Crystal	Symmetry	Functional	Result
ZnSnP₄O₁₂	C2/c	r2SCAN	E above hull 82 meV per atom; crystal binding energy relative to isolated atoms 5.01 eV atom⁻¹; density 3.38 g/cm^3; formation energy with SOC -2.094 eV atom⁻¹
BaAgBiSe₃	P2₁/m	r2SCAN+rVV10	E above hull 8 meV per atom; crystal binding energy relative to isolated atoms 3.71 eV atom⁻¹; density 6.69 g/cm^3; formation energy with SOC -0.984 eV atom⁻¹
K₂USbO₆	Fm3̄m	r2SCAN+U	E above hull 0.0 meV per atom; density 6.25 g/cm^3
TiPtSi	F4̄3m	r2SCAN	E above hull 12 meV per atom; crystal binding energy relative to isolated atoms 6.07 eV atom⁻¹; density 8.91 g/cm^3; formation energy with SOC -1.059 eV atom⁻¹